Computed values

Crystal & Symmetry & Case & Method & Remark & Result & observed \\
\hline
rhombohedral Sc$_{8}$N$_{5}$ & #166 & - & r2SCAN meta-GGA & - & interband ε2 (3 eV) 3.7; interband ε2 (5 eV) 6.2 & - \\
orthorhombic CsVTe$_{3}$ & #20 & - & PET-OMat-S (machine-learned potential) & - & lowest optical phonon at the zone centre (negative if imaginary) 12.76 cm⁻¹ & - \\
orthorhombic MgB$_{7}$ & #74 & at 600 K & r2SCAN meta-GGA & - & lattice thermal conductivity 5.8 W/(m K); isotopically pure lattice thermal conductivity 6.3 W/(m K); lattice thermal conductivity in 100 nm grains 5.3 W/(m K); lattice thermal diffusivity 1.4 mm²/s; isochoric heat capacity 4.27 MJ/(m³ K); heat capacity weighted anharmonic linewidth percent of frequency 1.6 & - \\
orthorhombic LaPtIn$_{2}$ & #63 & - & r2SCAN meta-GGA & - & field gradient Vzz (La) 11.1 ×10²¹ V/m²; field gradient's asymmetry (La) 0.24; quadrupole coupling size (La) 55.4 MHz; highest NQR line (La) 11.8 MHz & - \\
γ-MnS & P63mc & at 300 K & r2SCAN meta-GGA & - & lattice thermal conductivity 17 W/(m K); isotopically pure lattice thermal conductivity 17 W/(m K); lattice thermal conductivity in 100 nm grains 7.2 W/(m K); lattice thermal diffusivity 9.5 mm²/s; isochoric heat capacity 1.76 MJ/(m³ K); heat capacity weighted anharmonic linewidth percent of frequency 1.9 & - \\
orthorhombic CsHoZnTe$_{3}$ & #63 & Li substitutional on Zn, in the growth that favours it most & r²SCAN+rVV10 with HSE06 band edges & - & formation energy with Fermi level in mid gap -0.43 eV & - \\
cubic K$_{3}$TaPo$_{4}$ & #217 & - & r²SCAN shifted to the HSE06 gap+SOC & - & direct absorption at 589 nm 16 per μm; efficiency of an ideal solar cell 0.5 μm thick by direct absorption 31.7 % & - \\
thoreaulite (SnTa$_{2}$O$_{6}$) & - & - & r2SCAN meta-GGA & - & density 8.19 g/cm³; energy above competing phases -31 meV/atom; cohesive energy 6.73 eV/atom & - \\
Fm-3m Rh(110) on F-43m BeS(110) & - & - & r²SCAN+rVV10 & - & shortest distance across 2.27 Å; interface dipole -0.46 eV & - \\
monoclinic Zr$_{2}$O(AsO$_{4}$)$_{2}$ & #12 & (100) slab, ZrO$_{3}$-terminated, with O beneath & r2SCAN meta-GGA & - & calculated gap at face 4.77 eV & - \\
orthorhombic Hf$_{2}$ZrO & #65 & - & r2SCAN meta-GGA & - & formation energy -1.47 eV/atom & - \\
In2GaO4 & Fd-3m & - & r²SCAN+rVV10 & - & shear modulus 50 GPa; Young's modulus 136 GPa & - \\
orthorhombic Ga$_{3}$AlAs$_{2}$Sb$_{2}$ & #25 & - & r2SCAN meta-GGA & - & lowest optical phonon at the zone centre (negative if imaginary) 54.91 cm⁻¹; mean lattice thermal conductivity at 300 K 25.95 W/(m K); mean lattice thermal conductivity at 300 K with a single isotope of each element 26.41 W/(m K) & - \\
Mn2FeC & P21/c & - & r2SCAN meta-GGA & - & formation energy 0.06 eV/atom & - \\
Cs2PuF6 & P-3m1 & - & r²SCAN+U & - & mean Bader basin volume (Cs) 34.5 Å³; mean Bader basin volume (Pu) 16.3 Å³; mean Bader basin volume (F) 16.9 Å³ & - \\
XeIF$_{7}$(001) [I4/m]/CaGeN$_{2}$(110) [I-42d] interface & - & - & r²SCAN+rVV10 with HSE06 band edges & - & valence offset (film less substrate) -1.01 eV; conduction offset (film less substrate) -0.331 eV & - \\
orthorhombic AgH$_{2}$OCl & #51 & -1% biaxial strain in the (001) plane & DD-r²SCANH & - & onset of strong absorption (10 per μm) 6.446 eV; reflectance at 589 nm 6.772 %; refractive index at 589 nm 1.704; extinction coefficient at 589 nm 0.000; refractive index at 193 nm 2.109; extinction coefficient at 193 nm 0.145 & - \\
orthorhombic Mg$_{3}$Nb$_{2}$O$_{8}$ & #64 & - & r2SCAN meta-GGA & - & highest phonon frequency 891 cm-1; highest longitudinal phonon frequency at gamma 891 cm-1; mean phonon frequency 393 cm-1; Debye temperature of the mean phonon frequency 753 K; widest phonon gap 122 cm-1; zero point energy 73.0 meV/atom & - \\
tetragonal Fe$_{2}$RhIr & #123 & - & r2SCAN meta-GGA & - & calculated band gap 0.00 eV & - \\
tetragonal GdYZn$_{2}$As$_{2}$O$_{2}$ & #99 & - & r2SCAN meta-GGA & - & mean Bader basin volume (Gd) 15.8 Å³; mean Bader basin volume (Y) 14.0 Å³; mean Bader basin volume (Zn) 13.7 Å³; mean Bader basin volume (As) 28.0 Å³; mean Bader basin volume (O) 12.9 Å³ & - \\
tetragonal UPt$_{2}$Ge$_{2}$ & #129 & - & r2SCAN meta-GGA & - & density of states within about 0.2 eV of the Fermi level 0.697 states/eV per atom; spin polarisation near the Fermi level 28.35 %; largest spin moment on one atom 2.302 μB & - \\
monoclinic W$_{2}$Ru$_{2}$Cu$_{3}$Ni & #8 & - & HSE06 hybrid DFT & - & density of states within about 0.4 eV of the Fermi level 0.511 states/eV per atom & - \\
triclinic SrLa$_{5}$F$_{17}$ & #1 & - & r2SCAN meta-GGA & signs depend on the cell's orientation & Pockels coefficient (r11) 0.17 pm/V; Pockels coefficient (r21) -0.16 pm/V; Pockels coefficient (r52) -0.15 pm/V; Pockels coefficient (r12) 0.14 pm/V; Pockels coefficient (r53) 0.14 pm/V; Pockels coefficient (r22) 0.06 pm/V & - \\
Rh2Pt8Zn & C2/m & - & r2SCAN meta-GGA & - & magnetisation 0.12 T; spin polarisation at Fermi level 10 % & - \\
triclinic KNpSn$_{2}$Cl$_{8}$ & #2 & - & r²SCAN+rVV10 shifted to the HSE06 gap & - & refractive index at long wavelengths 1.85; electronic permittivity 3.42; refractive index at 589 nm 1.90; birefringence at long wavelengths 0.051; birefringence at 589 nm 0.057; Abbe number 25 & - \\
zinc blende ZnO & - & Li substitutional on Zn & DD-RSH-CAM & further charges may be stable & transition level above valence band (0/-1) 1.27 eV; transition level below conduction band (0/-1) 2.46 eV & ZnO (P63mc): defect level above the valence band 300 meV (for Li, acceptor, Zn site), defect level above the valence band 0.86 eV (for Li, acceptor, substitutional on Zn site, from modelling bulk hole conduction above 400 K, temperature-dependent resistivity) \\
hexagonal YHAt$_{2}$ & #194 & - & r²SCAN+rVV10 shifted to the HSE06 gap & - & refractive index at long wavelengths 2.48; electronic permittivity 6.16; refractive index at 589 nm 2.64; birefringence at long wavelengths 0.001; birefringence at 589 nm 0.016; Abbe number 12 & - \\
monoclinic FeTiAsSe$_{2}$ & #12 & - & r²SCAN+rVV10 & - & calculated band gap 0.00 eV & - \\
C12H14I6N2 & P-1 & - & r²SCAN+rVV10 & - & density 3.06 g/cm³ & - \\
orthorhombic Zr$_{3}$TaN$_{2}$ & #63 & - & r2SCAN meta-GGA & - & mean Bader charge (Zr) 1.27 e; mean Bader charge (Ta) 0.09 e; mean Bader charge (N) -1.94 e & - \\
tetragonal Sr$_{4}$As$_{2}$O & #139 & C substitutional on As & r²SCAN+rVV10 with HSE06 band edges & - & transition level above valence band (+1/0) 0.43 eV; transition level below conduction band (+1/0) 1.40 eV; transition level above valence band (0/-1) 1.11 eV; transition level below conduction band (0/-1) 0.72 eV & - \\
MgPbSn4Se6 & P2/m & - & vdW-DF2 & - & volume 30.2 Å³/atom & - \\